Computed values

At the PET-MAD-S 1.6 (machine-learned potential) level, RuAl$_6$ (space group R-3, #148) shows an average volume per atom of 15 Å3/atom.

At the PET-MAD-S 1.6 (machine-learned potential) level, NbVRuC (space group P-6m2, #187) shows an average volume per atom of 13 Å3/atom.

According to r²SCAN+D4, YAsS (space group C2/m, #12) has an average volume per atom of 21 Å3/atom.

According to DFT (LDA), inverse perovskite Sc$_3$AlN has an average volume per atom of 16 Å3/atom.

At the DFT-PBE level, Rb$_3$TlO$_3$ (space group P-1, #2) shows an average volume per atom of 24 Å3/atom.

At the DFT-r2SCAN level, Mg$_2$AsN$_3$ (space group Cc, #9) shows an average volume per atom of 12 Å3/atom.

According to PW91, WMo2Pt (space group P4/mmm) has an average volume per atom of 16 Å3/atom.

At the MS2 level, LaGa$_6$ (space group Pm-3m, #221) shows an average volume per atom of 28 Å3/atom.